Task: estimate the r²SCAN shifted to the HSE06 gap result for Ca$_{4}$Al$_{2}$Si$_{2}$O$_{11}$ (C2, No. 5).
Answer: real part of the refractive index at 589 nm with the electric field 9° off the a axis 1.76, refractive index n$_{b}$ at 589 nm 1.76 and n(589 nm) nearly ⊥ ab 1.79